Crystal; Symmetry; Method; Remark; Magnetic moment per formula unit [μB]
LaCeAl₂O₆; R32; r2SCAN+U; the magnetic order is undecided; 1.0